Computed values

Rb2Te2 (Immm); G₀W₀@r2SCAN (with r2SCAN's spin-orbit coupling added); computed smallest direct gap from G0W0 with spin-orbit coupling 2.89 eV; computed G₀W₀+SOC gap difference Eg(direct) − Eg(fundamental) 0.46 eV
Ag1 K1 O2 (Cmcm, no. 63); G₀W₀@r2SCAN (with r2SCAN's spin-orbit coupling added); computed smallest direct gap from G0W0 with spin-orbit coupling 3.61 eV; computed G₀W₀+SOC gap difference Eg(direct) − Eg(fundamental) 0.34 eV
I1 Ra2 Sb1 (R-3m, no. 166); G₀W₀@r2SCAN (with r2SCAN's spin-orbit coupling added); computed smallest direct gap from G0W0 with spin-orbit coupling 2.03 eV; computed G₀W₀+SOC gap difference Eg(direct) − Eg(fundamental) 0.05 eV
O5 P1 Ta1 (Cc, no. 9); G₀W₀@r2SCAN (with r2SCAN's spin-orbit coupling added); computed smallest direct gap from G0W0 with spin-orbit coupling 6.07 eV; computed G₀W₀+SOC gap difference Eg(direct) − Eg(fundamental) 0.02 eV
Ga3 Rb1 (I-4m2, no. 119); G₀W₀@r2SCAN (with r2SCAN's spin-orbit coupling added); computed smallest direct gap from G0W0 with spin-orbit coupling 0.72 eV; computed G₀W₀+SOC gap difference Eg(direct) − Eg(fundamental) 0.18 eV
Rb1 Sb1 Se2 (P-1, no. 2); G₀W₀@r2SCAN (with r2SCAN's spin-orbit coupling added); computed smallest direct gap from G0W0 with spin-orbit coupling 2.68 eV; computed G₀W₀+SOC gap difference Eg(direct) − Eg(fundamental) 0.07 eV
Ba4 O1 Rb1 Sb3 (I4/mcm, no. 140); G₀W₀@r2SCAN (with r2SCAN's spin-orbit coupling added); computed smallest direct gap from G0W0 with spin-orbit coupling 2.03 eV; computed G₀W₀+SOC gap difference Eg(direct) − Eg(fundamental) 0.09 eV
Ga1 H4 Li1 (Cmcm, no. 63); G₀W₀@r2SCAN (with r2SCAN's spin-orbit coupling added); computed smallest direct gap from G0W0 with spin-orbit coupling 7.18 eV; computed G₀W₀+SOC gap difference Eg(direct) − Eg(fundamental) 0.32 eV
Ba1 Bi2 O6 (P-31m, no. 162); G₀W₀@r2SCAN (with r2SCAN's spin-orbit coupling added); computed smallest direct gap from G0W0 with spin-orbit coupling 3.28 eV; computed G₀W₀+SOC gap difference Eg(direct) − Eg(fundamental) 0.06 eV
AuScO2 (P63/mmc); G₀W₀@r2SCAN (with r2SCAN's spin-orbit coupling added); computed smallest direct gap from G0W0 with spin-orbit coupling 3.24 eV; computed G₀W₀+SOC gap difference Eg(direct) − Eg(fundamental) 0.00 eV
In4 S3 (Pnnm, no. 58); G₀W₀@r2SCAN (with r2SCAN's spin-orbit coupling added); computed smallest direct gap from G0W0 with spin-orbit coupling 1.34 eV; computed G₀W₀+SOC gap difference Eg(direct) − Eg(fundamental) 0.00 eV
In1 Rb1 Te2 (I4/mcm, no. 140); G₀W₀@r2SCAN (with r2SCAN's spin-orbit coupling added); computed smallest direct gap from G0W0 with spin-orbit coupling 2.63 eV; computed G₀W₀+SOC gap difference Eg(direct) − Eg(fundamental) 0.53 eV
Li2 O3 Pt1 (C2/m, no. 12); G₀W₀@r2SCAN (with r2SCAN's spin-orbit coupling added); computed smallest direct gap from G0W0 with spin-orbit coupling 4.01 eV; computed G₀W₀+SOC gap difference Eg(direct) − Eg(fundamental) 0.04 eV
Cs2 P2 Se6 (Immm, no. 71); G₀W₀@r2SCAN (with r2SCAN's spin-orbit coupling added); computed smallest direct gap from G0W0 with spin-orbit coupling 2.48 eV; computed G₀W₀+SOC gap difference Eg(direct) − Eg(fundamental) 0.00 eV
La1 Na1 Se4 (P4/nbm, no. 125); G₀W₀@r2SCAN (with r2SCAN's spin-orbit coupling added); computed smallest direct gap from G0W0 with spin-orbit coupling 2.60 eV; computed G₀W₀+SOC gap difference Eg(direct) − Eg(fundamental) 0.82 eV
Ba2 Br8 In3 K1 (P1, no. 1); G₀W₀@r2SCAN (with r2SCAN's spin-orbit coupling added); computed smallest direct gap from G0W0 with spin-orbit coupling 4.71 eV; computed G₀W₀+SOC gap difference Eg(direct) − Eg(fundamental) 0.13 eV
B1 Ga1 O5 Zn2 (Pbam, no. 55); G₀W₀@r2SCAN (with r2SCAN's spin-orbit coupling added); computed smallest direct gap from G0W0 with spin-orbit coupling 5.20 eV; computed G₀W₀+SOC gap difference Eg(direct) − Eg(fundamental) 0.08 eV
As1 H2 K1 (P21, no. 4); G₀W₀@r2SCAN (with r2SCAN's spin-orbit coupling added); computed smallest direct gap from G0W0 with spin-orbit coupling 4.09 eV; computed G₀W₀+SOC gap difference Eg(direct) − Eg(fundamental) 0.02 eV
I1 K1 (Pm-3m, no. 221); G₀W₀@r2SCAN (with r2SCAN's spin-orbit coupling added); computed smallest direct gap from G0W0 with spin-orbit coupling 5.85 eV; computed G₀W₀+SOC gap difference Eg(direct) − Eg(fundamental) 0.16 eV
Cl6 Rb3 Y1 (P42/m, no. 84); G₀W₀@r2SCAN (with r2SCAN's spin-orbit coupling added); computed smallest direct gap from G0W0 with spin-orbit coupling 8.50 eV; computed G₀W₀+SOC gap difference Eg(direct) − Eg(fundamental) 0.02 eV
Bi1 Cs1 S2 (R-3m, no. 166); G₀W₀@r2SCAN (with r2SCAN's spin-orbit coupling added); computed smallest direct gap from G0W0 with spin-orbit coupling 2.07 eV; computed G₀W₀+SOC gap difference Eg(direct) − Eg(fundamental) 0.39 eV
brannerite-type MgV2O6; G₀W₀@r2SCAN (without spin-orbit coupling, for such light atoms); computed smallest direct gap from G0W0 with spin-orbit coupling 4.35 eV; computed G₀W₀+SOC gap difference Eg(direct) − Eg(fundamental) 0.00 eV
KPdIO6 (P312); G₀W₀@r2SCAN (with r2SCAN's spin-orbit coupling added); computed smallest direct gap from G0W0 with spin-orbit coupling 3.64 eV; computed G₀W₀+SOC gap difference Eg(direct) − Eg(fundamental) 0.02 eV
Cs1 Hg2 Li1 S3 (R3m, no. 160); G₀W₀@r2SCAN (with r2SCAN's spin-orbit coupling added); computed smallest direct gap from G0W0 with spin-orbit coupling 1.57 eV; computed G₀W₀+SOC gap difference Eg(direct) − Eg(fundamental) 0.00 eV
Ba2 Cs2 H3 N1 (R-3m, no. 166); G₀W₀@r2SCAN (with r2SCAN's spin-orbit coupling added); computed smallest direct gap from G0W0 with spin-orbit coupling 2.07 eV; computed G₀W₀+SOC gap difference Eg(direct) − Eg(fundamental) 0.00 eV
Ca2IrH5 (I4mm); G₀W₀@r2SCAN (with r2SCAN's spin-orbit coupling added); computed smallest direct gap from G0W0 with spin-orbit coupling 2.03 eV; computed G₀W₀+SOC gap difference Eg(direct) − Eg(fundamental) 0.00 eV
Cs2TlSbI6 (C2/m); G₀W₀@r2SCAN (with r2SCAN's spin-orbit coupling added); computed smallest direct gap from G0W0 with spin-orbit coupling 1.57 eV; computed G₀W₀+SOC gap difference Eg(direct) − Eg(fundamental) 0.00 eV
Ge1 In1 Se1 (R-3m, no. 166); G₀W₀@r2SCAN (with r2SCAN's spin-orbit coupling added); computed smallest direct gap from G0W0 with spin-orbit coupling 0.96 eV; computed G₀W₀+SOC gap difference Eg(direct) − Eg(fundamental) 0.00 eV
perite PbBiO2Cl; G₀W₀@r2SCAN (with r2SCAN's spin-orbit coupling added); computed smallest direct gap from G0W0 with spin-orbit coupling 3.19 eV; computed G₀W₀+SOC gap difference Eg(direct) − Eg(fundamental) 0.02 eV
Be1 K2 O4 Ti1 (P21, no. 4); G₀W₀@r2SCAN; computed smallest direct gap from G0W0 with spin-orbit coupling 7.39 eV; computed G₀W₀+SOC gap difference Eg(direct) − Eg(fundamental) 0.00 eV